Calculated properties

At the r2SCAN+rVV10 level, SnSb$_3$ (space group R-3m) shows a Sb–Sb nearest-neighbor distance of 2.87 Å and a closest Sn–Sb contact distance of 2.98 Å. According to r2SCAN+rVV10, C$_9$H$_{12}$ClCuN$_5$O$_6$ (space group P-1) has a closest O–H contact distance of 0.97 Å, a closest C–H contact distance of 1.08 Å, a closest O–N contact distance of 1.24 Å, a closest C–N contact distance of 1.28 Å, a C–C nearest-neighbor distance of 1.38 Å and a closest C–Cl contact distance of 1.74 Å. According to r²SCAN, Li4RaP2 (space group R-3m) has a closest Li–P contact distance of 2.54 Å and a closest Ra–P contact distance of 3.46 Å. According to r2SCAN+rVV10, chalcopyrite MgSnAs2 (space group I-42d) has a closest Mg–As contact distance of 2.61 Å and a closest Sn–As contact distance of 2.61 Å. According to r2SCAN+rVV10, Na$_2$CdGeS$_4$ (space group I-4) has a closest Ge–S contact distance of 2.22 Å, a closest Cd–S contact distance of 2.52 Å and a closest Na–S contact distance of 2.68 Å. According to r²SCAN, RuRh$_2$Pt (space group I4/mmm) has a Rh–Rh nearest-neighbor distance of 2.70 Å and a closest Ru–Pt contact distance of 2.70 Å. At the r2SCAN+rVV10 level, CsAu2AsS4 (space group I222) shows a closest As–S contact distance of 2.21 Å, a closest Au–S contact distance of 2.31 Å and a closest Cs–S contact distance of 3.59 Å. At the r²SCAN level, MgZr2Ni9 (space group P4/mmm) shows a closest Mg–Ni contact distance of 2.54 Å, a Ni–Ni nearest-neighbor distance of 2.54 Å and a closest Zr–Ni contact distance of 2.60 Å. According to r2SCAN+U+rVV10, NaHgMnCl$_5$ (space group C2/c) has a closest Mn–Cl contact distance of 2.35 Å, a closest Hg–Cl contact distance of 2.56 Å and a closest Na–Cl contact distance of 2.80 Å. At the r²SCAN level, ZrNbW$_{14}$ (space group Cmmm) shows a W–W nearest-neighbor distance of 2.71 Å, a closest Nb–W contact distance of 2.77 Å and a closest Zr–W contact distance of 2.77 Å. At the r²SCAN level, ordered Zr$_{0.8}$Ti$_{0.2}$Zn (space group P4/mmm) shows a closest Ti–Zn contact distance of 2.73 Å and a closest Zr–Zn contact distance of 2.87 Å. According to r²SCAN, BaPdAg2In (space group Imm2) has a closest Pd–In contact distance of 2.72 Å, a closest Pd–Ag contact distance of 2.74 Å and a closest Ba–Pd contact distance of 3.46 Å. According to r2SCAN+rVV10, CsRb$_2$Au$_3$Sb$_2$ (space group R-3m) has a closest Au–Sb contact distance of 2.66 Å, a Rb–Rb nearest-neighbor distance of 3.51 Å and a closest Cs–Au contact distance of 4.10 Å. According to r²SCAN, Hf$_3$Ni$_2$IrGa$_3$ (space group P-62m) has a closest Ni–Ga contact distance of 2.54 Å, a closest Ir–Ga contact distance of 2.57 Å and a closest Hf–Ni contact distance of 2.72 Å. According to r2SCAN+rVV10, CrP$_2$Se$_6$ (space group R3) has a P–P nearest-neighbor distance of 2.19 Å, a closest P–Se contact distance of 2.20 Å and a closest Cr–Se contact distance of 2.52 Å. At the r²SCAN level, Au$_2$SnBi (space group Pm) shows a closest Au–Bi contact distance of 2.87 Å and a closest Au–Sn contact distance of 2.88 Å. According to r2SCAN+U, CsScVF$_6$ (space group Imma) has a closest Sc–F contact distance of 2.00 Å, a closest V–F contact distance of 2.06 Å and a closest Cs–F contact distance of 3.02 Å. At the r²SCAN level, BaOsO5 (space group Imm2) shows a closest Os–O contact distance of 1.73 Å and a closest Ba–O contact distance of 2.63 Å. At the r²SCAN level, Eu2Mo3O12 (space group C2/c) shows a closest Mo–O contact distance of 1.74 Å and a closest Eu–O contact distance of 2.37 Å. At the r²SCAN level, Y2RuPd (space group P4/mmm) shows a closest Y–Ru contact distance of 2.94 Å and a closest Y–Pd contact distance of 3.03 Å. According to r²SCAN, Cs$_4$RbF$_6$ (space group R-3c) has a closest Rb–F contact distance of 2.69 Å and a closest Cs–F contact distance of 2.87 Å. According to r²SCAN, Ni$_2$PtCu$_2$Ga$_2$ (space group C2/m) has a closest Ni–Ga contact distance of 2.44 Å, a closest Cu–Ga contact distance of 2.49 Å and a closest Pt–Ga contact distance of 2.65 Å. At the r2SCAN+rVV10 level, NiPS$_4$ (space group C2/m) shows a closest P–S contact distance of 2.19 Å and a closest Ni–S contact distance of 2.29 Å. According to r²SCAN, Ta$_2$Pt$_3$Se$_8$ (space group Pbam) has a closest Pt–Se contact distance of 2.44 Å and a closest Ta–Se contact distance of 2.57 Å. According to r2SCAN+rVV10, C$_8$H$_9$N$_3$O$_2$S$_2$ (space group P-1) has a closest C–H contact distance of 1.08 Å, a closest C–N contact distance of 1.32 Å, a C–C nearest-neighbor distance of 1.36 Å, a closest O–S contact distance of 1.44 Å and a closest C–S contact distance of 1.75 Å. According to r²SCAN, Sr$_2$Cu$_3$Ge (space group Fmmm) has a closest Cu–Ge contact distance of 2.42 Å and a closest Sr–Cu contact distance of 3.24 Å. According to r²SCAN, TaNb2Rh (space group Ama2) has a Nb–Nb nearest-neighbor distance of 2.56 Å, a closest Ta–Nb contact distance of 2.57 Å and a closest Ta–Rh contact distance of 2.86 Å. According to r²SCAN, Tl$_2$AgNp$_3$O$_{12}$ (space group R-3m) has a closest Np–O contact distance of 1.82 Å, a closest Ag–O contact distance of 2.71 Å and a closest Tl–O contact distance of 2.76 Å. At the r²SCAN level, ordered MgHf$_{0.5}$Zr$_{0.5}$ (space group P4mm) shows a Hf–Hf nearest-neighbor distance of 3.07 Å, a Mg–Mg nearest-neighbor distance of 3.07 Å and a Zr–Zr nearest-neighbor distance of 3.07 Å. At the r²SCAN level, CsCl-type CsAu shows a closest Cs–Au contact distance of 3.70 Å. According to r²SCAN, Mg3Ta2O8 (space group Cmce) has a closest Ta–O contact distance of 1.84 Å and a closest Mg–O contact distance of 2.04 Å. At the r²SCAN level, SrMgAg2Zn2 (space group P-3m1) shows a closest Ag–Zn contact distance of 2.61 Å, a closest Mg–Ag contact distance of 2.95 Å and a closest Sr–Zn contact distance of 3.45 Å.